Computed values

With LAK, we obtain for L11 NiCu in R-3m a unit cell volume (hexagonal axes) of 69.68 Å³ and a number of formula units Z of 3. With DFT (r2SCAN), we obtain for BeGeP2 in P-4m2 a volume of the conventional unit cell of 69.88 Å³, a number of formula units Z of 1 and a volume per atom of 17.47 Å³. Calculations on Hf3Zr2N4 in C2/m with SevenNet-l3i5 (machine-learned potential) yield a conventional cell volume of 237.4 Å³, a number of formula units Z of 2 and a volume per atom of 13.19 Å³. With MACE-MPA-0 (machine-learned potential), we obtain for Ge3N4 in P31c a volume of the unit cell (Z = 4) of 359.3 Å³. With DFT (r2SCAN), we obtain for Ta2MoMn in P4/mmm a cell volume of 61.85 Å³ and a number of atoms in the cell of 4. Calculations on ZnSO4 in F-43m with vdW-DF-cx yield a volume of the unit cell of 479.0 Å³ and a number of formula units Z of 4. With DFT (r2SCAN), we obtain for RbCdIrBr4Cl2 in C2 a unit cell volume of 593.0 Å³, a number of formula units Z of 2 and a volume per atom of 32.94 Å³. Calculations on BaLiCdGa2 in C2 with DFT (r2SCAN) yield a unit cell volume of 245.7 Å³ and a number of formula units Z of 2.